We ran DFT (r2SCAN) on FePt6Al intermetallic (#123) and found that its stiffness coefficient c11 is 342 GPa, its stiffness coefficient c12 is 204 GPa, its stiffness coefficient c13 is 202 GPa, its stiffness coefficient c33 is 345 GPa, its stiffness coefficient c44 is 115 GPa and its stiffness coefficient c66 is 119 GPa. We ran r2SCAN+rVV10 on HgCuAgGeSe4 (#82) and found that its stiffness coefficient c16 is -0.6 GPa.